* Mg₂LuSbO₆ [No. 146]: a calculation of effective masses (r2SCAN on HSE06's structure, without spin-orbit coupling) smallest principal effective mass of holes 7.15 mₑ, largest principal effective mass of holes 9.17 mₑ, splitting between the top two valence bands at the VBM 0.18 eV, closest approach in energy of the next band to the lowest conduction band in the vicinity of the CBM 3.51 eV, closest approach in energy of the top valence band to the next lower band around the VBM 0.02 eV, splitting between the spin-up and spin-down conduction band minima 0.00 eV
* MnBr₂ [No. 164]: r2SCAN+U+rVV10 smallest principal effective mass of holes 1.60 mₑ, splitting between the top two valence bands at the VBM 0.00 eV
* ilmenite-type ZnGeO₃: a calculation of effective masses (r2SCAN on HSE06's structure, without spin-orbit coupling) smallest principal effective mass of holes 1.88 mₑ, largest principal effective mass of holes 4.86 mₑ, splitting between the top two valence bands at the VBM 0.31 eV, closest approach in energy of the next band to the lowest conduction band in the vicinity of the CBM 3.67 eV, closest approach in energy of the top valence band to the next lower band around the VBM 0.00 eV
* Cd3SiO5 [R3m]: a calculation of effective masses (r2SCAN on HSE06's structure, without spin-orbit coupling) smallest principal effective mass of holes 4.63 mₑ, largest principal effective mass of holes 9.26 mₑ, splitting between the top two valence bands at the VBM 0.03 eV, closest approach in energy of the next band to the lowest conduction band in the vicinity of the CBM 4.11 eV, closest approach in energy of the top valence band to the next lower band around the VBM 0.00 eV
* GaAlN2 [P-4m2]: a calculation of effective masses (r2SCAN on HSE06's structure, without spin-orbit coupling) smallest principal effective mass of holes 1.00 mₑ, largest principal effective mass of holes 1.85 mₑ, splitting between the top two valence bands at the VBM 0.00 eV, closest approach in energy of the next band to the lowest conduction band in the vicinity of the CBM 0.53 eV, closest approach in energy of the top valence band to the next lower band around the VBM 0.00 eV
* GaCuSi₂As₄ [No. 82]: r²SCAN smallest principal effective mass of holes 0.28 mₑ, largest principal effective mass of holes 0.37 mₑ, m*_DOS,h 0.42 mₑ, splitting between the top two valence bands at the VBM 0.10 eV, closest approach in energy of the top valence band to the next lower band around the VBM 0.05 eV, magnitude of the exchange splitting of the valence band edge 0.00 eV
* Ga₅Cu₃As₂Se₆ [No. 111]: a calculation of effective masses (r2SCAN on HSE06's structure, without spin-orbit coupling) smallest principal effective mass of holes 0.80 mₑ, largest principal effective mass of holes 0.82 mₑ, splitting between the top two valence bands at the VBM 0.00 eV, closest approach in energy of the next band to the lowest conduction band in the vicinity of the CBM 1.31 eV, closest approach in energy of the top valence band to the next lower band around the VBM 0.00 eV, splitting between the spin-up and spin-down conduction band minima 0.00 eV
* Ga₂CdSiAs₄ [No. 121]: a calculation of effective masses (r2SCAN on HSE06's structure, without spin-orbit coupling) smallest principal effective mass of holes 0.28 mₑ, largest principal effective mass of holes 0.42 mₑ, splitting between the top two valence bands at the VBM 0.12 eV, closest approach in energy of the next band to the lowest conduction band in the vicinity of the CBM 0.80 eV, closest approach in energy of the top valence band to the next lower band around the VBM 0.04 eV, splitting between the spin-up and spin-down conduction band minima 0.00 eV
* ScSiTe₃ [No. 148]: r2SCAN+D4 smallest principal effective mass of holes 0.33 mₑ, largest principal effective mass of holes 6.25 mₑ, splitting between the top two valence bands at the VBM 0.00 eV, mean in-plane effective mass of holes mh* 0.33 mₑ
* Hg₂P₃Cl [No. 15]: a calculation of effective masses (r2SCAN on HSE06's structure, without spin-orbit coupling) smallest principal effective mass of holes 0.43 mₑ, largest principal effective mass of holes 0.82 mₑ, splitting between the top two valence bands at the VBM 0.54 eV, closest approach in energy of the next band to the lowest conduction band in the vicinity of the CBM 0.75 eV, closest approach in energy of the top valence band to the next lower band around the VBM 0.27 eV, larger of mean me* and mean mh* at the r²SCAN level 0.60 mₑ
* Sn₆HfBa₇O₂₁ [No. 166]: a calculation of effective masses (r2SCAN on HSE06's structure, without spin-orbit coupling) smallest principal effective mass of holes 2.08 mₑ, largest principal effective mass of holes 2.34 mₑ, splitting between the top two valence bands at the VBM 0.00 eV, closest approach in energy of the next band to the lowest conduction band in the vicinity of the CBM 1.13 eV, closest approach in energy of the top valence band to the next lower band around the VBM 0.00 eV, splitting between the spin-up and spin-down conduction band minima 0.00 eV
* Ga₁₃Cu₉S₂₄ [No. 81]: a calculation of effective masses (r2SCAN on HSE06+D3's structure, without spin-orbit coupling) smallest principal effective mass of holes 1.89 mₑ, largest principal effective mass of holes 11.51 mₑ, splitting between the top two valence bands at the VBM 0.08 eV, closest approach in energy of the next band to the lowest conduction band in the vicinity of the CBM 0.35 eV, closest approach in energy of the top valence band to the next lower band around the VBM 0.02 eV, splitting between the spin-up and spin-down conduction band minima 0.00 eV
* CuSbS₂ [No. 62]: a calculation of effective masses (r2SCAN on HSE06+D3's structure, without spin-orbit coupling) smallest principal effective mass of holes 1.78 mₑ, largest principal effective mass of holes 2.78 mₑ, splitting between the top two valence bands at the VBM 0.13 eV, closest approach in energy of the next band to the lowest conduction band in the vicinity of the CBM 0.00 eV, closest approach in energy of the top valence band to the next lower band around the VBM 0.00 eV, splitting between the spin-up and spin-down conduction band minima 0.00 eV
* ScOBr [No. 59]: r2SCAN+D4 smallest principal effective mass of holes 0.71 mₑ, splitting between the top two valence bands at the VBM 0.09 eV, in-plane electron effective mass anisotropy ratio (max/min) 2.8, conduction-band effective mass in the lightest intralayer direction 0.80 mₑ
* CaHI [No. 129]: a calculation of effective masses (r2SCAN on HSE06+D3's structure, without spin-orbit coupling) smallest principal effective mass of holes 0.30 mₑ, largest principal effective mass of holes 1.80 mₑ, splitting between the top two valence bands at the VBM 0.58 eV, closest approach in energy of the next band to the lowest conduction band in the vicinity of the CBM 0.00 eV, closest approach in energy of the top valence band to the next lower band around the VBM 0.48 eV
* AlTlCs₂H₆ [No. 225]: a calculation of effective masses (r2SCAN on HSE06's structure, without spin-orbit coupling) smallest principal effective mass of holes 0.40 mₑ, largest principal effective mass of holes 0.40 mₑ, splitting between the top two valence bands at the VBM 1.08 eV, closest approach in energy of the next band to the lowest conduction band in the vicinity of the CBM 1.98 eV, closest approach in energy of the top valence band to the next lower band around the VBM 0.99 eV, larger of mean me* and mean mh* at the r²SCAN level 0.55 mₑ